Computed values

1. Zr₅HfN₂ (#5): r2SCAN mean distance from Hf to its 2 nearest neighbours 2.231 Å, mean distance from Zr to its 2 nearest neighbours 2.268 Å